{"compound": "Cs3AsS4", "space_group": "Pnma, No. 62", "system": "holmium substitutional on cesium, site 8d at 0.04 0.54 0.3", "method": "r2SCAN+rVV10 with HSE06 band edges", "remark": "further charges may be stable", "ZPL position for hole capture by a center of charge +1 [eV]": 1.74, "dFC (hole capture, initial charge state +1) [eV]": 1.01, "mean phonon energy of the q → q + 1 hole-capture transition with q = +1 [meV]": 27, "S (Huang–Rhys, lower bound) for h⁺ capture at q = +1": 37.2, "classical barrier height Eb for nonradiative h⁺ capture at q = +1 [eV]": 0.13, "PL band maximum ħω_max for radiative capture of a VBM hole in charge state +1 [eV]": 0.73}
{"compound": "PdRb2Se2", "space_group": "Immm, No. 71", "method": "DFT-PBEsol", "wavenumber of the lowest-lying optical phonon at the Brillouin zone centre (negative if imaginary) [cm^-1]": 53.60, "κl,avg (300 K) [W/m-K]": 1.872, "average lattice thermal conductivity of the isotopically pure crystal at 300 K [W/m-K]": 1.893}